First-principles data

BeNiCoSi [No. 129] by r2SCAN meta-GGA => volume of the unit cell 77.20 Å³, number of atoms in the cell 8